DFT results

formula; space group; case; theory; remark; result
Ru2TiGe; Fm-3m; holes; HSE06 + spin-orbit coupling; -; "maximum power factor per unit relaxation time (PF/τ) at room temperature 5.8 ×10¹⁰ W/(m K² s); maximum power factor per unit relaxation time (PF/τ) at 600 K 16 ×10¹⁰ W/(m K² s); maximum power factor per unit relaxation time (PF/τ) at 900 K 28 ×10¹⁰ W/(m K² s)"
molybdenum oxide (MoO3); Pnma, No. 62; p-type transport; r²SCAN + spin-orbit coupling; -; "maximum power factor per unit relaxation time (PF/τ) at room temperature 30 ×10¹⁰ W/(m K² s); maximum power factor per unit relaxation time (PF/τ) at 600 K 56 ×10¹⁰ W/(m K² s); maximum power factor per unit relaxation time (PF/τ) at 900 K 74 ×10¹⁰ W/(m K² s)"
strontium nickel carbide (SrNiC2); Amm2, No. 38; p-type transport; HSE06 + spin-orbit coupling; -; "maximum power factor per unit relaxation time (PF/τ) at room temperature 7.2 ×10¹⁰ W/(m K² s); maximum power factor per unit relaxation time (PF/τ) at 600 K 24 ×10¹⁰ W/(m K² s); maximum power factor per unit relaxation time (PF/τ) at 900 K 43 ×10¹⁰ W/(m K² s)"
Li-Ir-Sn compound LiIrSn4; I4/mcm, No. 140; electrons in the conduction band; r²SCAN + spin-orbit coupling; The undoped crystal's own electrons and holes change the coefficient by 10 μV/K or more up to 10²¹ per cm³ at 300 K, up to 10²¹ at 600 K and up to 10²¹ at 900 K, and the second set's often at heavier doping and lower temperature too. Those values hang on the overlap, and on giving electrons and holes the same relaxation time. HSE06 gives these bands no gap; "maximum power factor per unit relaxation time (PF/τ) at room temperature 15 ×10¹⁰ W/(m K² s); maximum power factor per unit relaxation time (PF/τ) at 600 K 23 ×10¹⁰ W/(m K² s); maximum power factor per unit relaxation time (PF/τ) at 900 K 21 ×10¹⁰ W/(m K² s)"
BiSbTe2S; R3m, No. 160; electrons in the conduction band; HSE06 + spin-orbit coupling; -; "max. power factor/τ (Seebeck magnitude ≥ 100 μV/K, T = 600 K) 6.3 ×10¹⁰ W/(m K² s); max. power factor/τ (Seebeck magnitude ≥ 100 μV/K, T = 900 K) 14 ×10¹⁰ W/(m K² s)"
TiP2S6; Fdd2, No. 43; p-type transport; r²SCAN + spin-orbit coupling; -; "maximum power factor per unit relaxation time (PF/τ) at room temperature 13 ×10¹⁰ W/(m K² s); maximum power factor per unit relaxation time (PF/τ) at 600 K 19 ×10¹⁰ W/(m K² s); maximum power factor per unit relaxation time (PF/τ) at 900 K 20 ×10¹⁰ W/(m K² s)"
yttrium niobium nitride (YNbN2); P63/mmc, No. 194; electrons in the conduction band; HSE06 + spin-orbit coupling; -; "maximum power factor per unit relaxation time (PF/τ) at room temperature 9.4 ×10¹⁰ W/(m K² s); maximum power factor per unit relaxation time (PF/τ) at 600 K 30 ×10¹⁰ W/(m K² s); maximum power factor per unit relaxation time (PF/τ) at 900 K 71 ×10¹⁰ W/(m K² s)"
barium calcium telluride (BaCaTe2); R-3m, No. 166; p-type transport; HSE06 + spin-orbit coupling; -; "maximum power factor per unit relaxation time (PF/τ) at room temperature 5.0 ×10¹⁰ W/(m K² s); maximum power factor per unit relaxation time (PF/τ) at 600 K 14 ×10¹⁰ W/(m K² s); maximum power factor per unit relaxation time (PF/τ) at 900 K 26 ×10¹⁰ W/(m K² s)"
Sr2H3I; P-3m1, No. 164; electrons in the conduction band; r²SCAN + spin-orbit coupling; -; "maximum power factor per unit relaxation time (PF/τ) at room temperature 38 ×10¹⁰ W/(m K² s); maximum power factor per unit relaxation time (PF/τ) at 600 K 96 ×10¹⁰ W/(m K² s); maximum power factor per unit relaxation time (PF/τ) at 900 K 140 ×10¹⁰ W/(m K² s)"
BaYS2F; P4/mmm, No. 123; electrons in the conduction band; r²SCAN + spin-orbit coupling; -; "max. power factor/τ (Seebeck magnitude ≥ 100 μV/K, T = 600 K) 10 ×10¹⁰ W/(m K² s); max. power factor/τ (Seebeck magnitude ≥ 100 μV/K, T = 900 K) 22 ×10¹⁰ W/(m K² s)"
clinoenstatite-type MgGeO3; -; p-type transport; r²SCAN + spin-orbit coupling; -; "maximum power factor per unit relaxation time (PF/τ) at room temperature 15 ×10¹⁰ W/(m K² s); maximum power factor per unit relaxation time (PF/τ) at 600 K 33 ×10¹⁰ W/(m K² s); maximum power factor per unit relaxation time (PF/τ) at 900 K 38 ×10¹⁰ W/(m K² s)"
B3 BeS; -; p-type transport; r²SCAN + spin-orbit coupling; -; "maximum power factor per unit relaxation time (PF/τ) at room temperature 18 ×10¹⁰ W/(m K² s); maximum power factor per unit relaxation time (PF/τ) at 600 K 53 ×10¹⁰ W/(m K² s); maximum power factor per unit relaxation time (PF/τ) at 900 K 93 ×10¹⁰ W/(m K² s)"